Simulation summary

formula  symmetry  method  elastic constant (C11) [GPa]  elastic constant (C12) [GPa]  elastic constant (C44) [GPa]
ZrCu5  F-43m  r²SCAN  230  119  73.2